Calculated properties

Crystal & Symmetry & Functional & Remark & Electron effective mass m* [mₑ] \\
\hline
KMgAs & P4/nmm & r²SCAN+rVV10 & - & 0.19 \\
hexagonal CsNbS2 & #187 & r2SCAN & doubtful: the gap is so narrow that the bands may be inverted & 0.76 \\
triclinic AuSbS2 & #2 & PBEsol+D3(BJ) & doubtful & 0.35 \\
Cs4Ca3F10 & I4/mmm & r2SCAN & - & 0.63 \\
RbKHgCl4 & P21/m & r²SCAN+rVV10 & - & 0.70 \\
RbFe(SeO3)(SeO4) & R-3m & r²SCAN+U & - & 5.40 \\
LiBa2LaTe4 & P2/m & r²SCAN+rVV10 & - & 0.44 \\
tetragonal Cs2AlGaF8 & #139 & PBEsol & - & 0.54 \\